DFT results

According to DFT-PBEsol, AuBa2O2I (R-3m) has a volume of the unit cell (hexagonal axes, 18 atoms) of 499.9 Å³.

According to DFT-r2SCAN, Ba2Ni2Sn3Sb (barium nickel tin antimonide) (Pmma) has a unit cell volume of 420.5 Å³, a number of atoms in the cell of 16 and a volume per atom of 26.28 Å³.

According to vdW-DF-cx, TaYMgSrO6 (F-43m) has a unit-cell volume of 491.8 Å³ and a number of formula units Z of 4.

According to DFT-r2SCAN, epsilon-ditungsten carbide has a cell volume (9 atoms) of 112.7 Å³.

At the DFT-HSE06 level, Al6Ni2PtCoRu2 (I4mm) shows a unit-cell volume (24 atoms) of 306.6 Å³ and a volume per atom of 12.77 Å³.

At the DFT-PBEsol level, cesium hexafluoronickelate(IV) (Fm-3m) shows a volume of the unit cell of 692.1 Å³ and a number of formula units Z of 4.

According to DFT-PBEsol, Ba3TiZr2O9 (barium titanium zirconium oxide) (P-3m1) has a unit-cell volume (Z = 1) of 207.9 Å³.

According to DFT-r2SCAN, La2NbO5 (lanthanum niobium oxide) (P4mm) has a cell volume V (Z = 1) of 144.9 Å³.

At the DFT-r2SCAN level, intermetallic Ba2Pd (I4_1/amd) shows a cell volume (12 atoms) of 552.7 Å³.

According to DFT-PBE, niobium carbide (Cmcm) has a unit cell volume of 99.49 Å³ and a number of atoms in the cell of 8.

At the DFT-PBEsol level, Ba2Cu3O5 (barium copper oxide) (Cmmm) shows a volume of the conventional unit cell (Z = 2) of 294.7 Å³ and a volume per atom of 14.74 Å³.

According to PET-OMAD-S (machine-learned potential), Ga7P2As5 (R3m) has a unit cell volume (hexagonal axes, 42 atoms) of 921.1 Å³.

According to DFT-r2SCAN, intermetallic Ca3YPt4 (I4/mmm) has a unit cell volume (16 atoms) of 334.5 Å³ and a volume per atom of 20.91 Å³.

According to PET-OMAD-S (machine-learned potential), HfVCN (R3m) has a unit cell volume (hexagonal axes, 12 atoms) of 122.3 Å³ and a volume per atom of 10.19 Å³.

At the DFT-HSE06 level, TlMg2OsO6 (thallium magnesium osmium oxide) (P-1) shows a conventional cell volume of 240.8 Å³, a number of formula units Z of 2 and a volume per atom of 12.04 Å³.

At the DFT-PBEsol level, ZnLuAlS4 (zinc lutetium aluminum sulfide) (I-4) shows a unit-cell volume (Z = 2) of 292.7 Å³.

According to DFT-PBEsol, cubic barium stannate (Pm-3m) has a cell volume (5 atoms) of 70.10 Å³ and a volume per atom of 14.02 Å³.

At the DFT-PBEsol level, Pb2GeHgTe4 (Cmmm) shows a unit cell volume (Z = 2) of 482.2 Å³.

At the DFT-HSE06 level, ZnPb4Se2Te3 (R3m) shows a cell volume V (hexagonal axes, 30 atoms) of 935.2 Å³.

According to vdW-DF2, ordered CuInTe0.25Se0.75S (P1) has a volume of the conventional unit cell (16 atoms) of 426.3 Å³ and a volume per atom of 26.64 Å³.

According to vdW-DF-cx, Heusler SnCo2Ti (Fm-3m) has a unit cell volume of 218.8 Å³, a number of atoms in the cell of 16 and a volume per atom of 13.67 Å³.

At the DFT-PBEsol level, CuAu-I ordered InGaAs2 (P-4m2) shows a cell volume V of 101.5 Å³ and a number of formula units Z of 1.

According to DFT-PBEsol, RuCo2 (Immm) has a unit cell volume (6 atoms) of 66.59 Å³ and a volume per atom of 11.10 Å³.

At the optB88-vdW level, TiCa2GeO6 (I4/m) shows a cell volume of 222.3 Å³ and a number of formula units Z of 2.

According to DFT (LDA), intermetallic Pd2AuIn (Fm-3m) has a cell volume V (Z = 4) of 255.0 Å³.

According to DFT-r2SCAN, Ta2O2(SO4)3 (Pna21) has a cell volume V (Z = 4) of 1014 Å³.

According to DFT-PBEsol, VPt2Ni2 (C2/m) has a unit-cell volume of 127.0 Å³ and a number of atoms in the cell of 10.

At the r²SCAN+rVV10 level, MgAg2SiTe4 (I-42m) shows a unit cell volume (16 atoms) of 493.1 Å³ and a volume per atom of 30.82 Å³.

At the DFT-r2SCAN level, LaYO3 (R-3c) shows a unit cell volume (hexagonal axes, 30 atoms) of 463.3 Å³.

According to DFT-r2SCAN, CaScReH6 (calcium scandium rhenium hydride) (F-43m) has a unit cell volume (36 atoms) of 336.6 Å³.

According to MACE-MPA-0 (machine-learned potential), intermetallic TiCoPt2Al2 (Pm) has a cell volume V (6 atoms) of 85.51 Å³.

At the optB88-vdW level, TiHf2GeO8 (P2) shows a cell volume V (12 atoms) of 153.6 Å³ and a volume per atom of 12.80 Å³.